We ran PBEsol on rhombohedral CoFe<sub>2</sub>Mn<sub>2</sub> [R-3m, no. 166] and found that its cell volume (hexagonal axes) is 151.0 Å³ and its number of formula units Z is 3.
When In2Al4Sb3As3 [P3m1] is calculated with LDA, the cell volume (12 atoms) is 325.0 Å³.
When ThCd3 [P63/mmc] is calculated with r2SCAN, the cell volume (8 atoms) is 198.7 Å³ and the volume per atom is 24.84 Å³.
We ran r2SCAN on FrAsO2 [Pbcm] and found that its cell volume is 390.2 Å³ and its number of atoms in the cell is 16.
We ran PET-OMat-S (machine-learned potential) on Cs6OTe2 [P-3m1] and found that its cell volume (9 atoms) is 403.6 Å³.
When trigonal BiO<sub>6</sub>RuSr [P-31m, no. 162] is calculated with r2SCAN, the cell volume (Z = 2) is 266.8 Å³ and the volume per atom is 14.82 Å³.
We ran r2SCAN on orthorhombic La<sub>2</sub>LuNi<sub>2</sub> [Cmmm, no. 65] and found that its cell volume (10 atoms) is 242.2 Å³.
We ran r2SCAN on tetragonal Ni<sub>2</sub>SbSr<sub>5</sub> [I4/mcm, no. 140] and found that its cell volume is 1035 Å³ and its number of atoms in the cell is 32.
When Sr2Li2HfSe5 [C2/m] is calculated with r2SCAN, the cell volume is 490.4 Å³ and the number of formula units Z is 2.
When tetragonal AgAsAu<sub>2</sub>S<sub>4</sub> [I-42m, no. 121] is calculated with PET-OMAD-S (machine-learned potential), the cell volume (Z = 2) is 346.4 Å³.
When trigonal HfSSe<sub>3</sub>Sn [P3m1, no. 156] is calculated with r2SCAN+D3(BJ), the cell volume (6 atoms) is 149.0 Å³ and the volume per atom is 24.83 Å³.
We ran HSEsol on cubic Cs<sub>2</sub>I<sub>6</sub>TlY [Fm-3m, no. 225] and found that its cell volume (Z = 4) is 1982 Å³.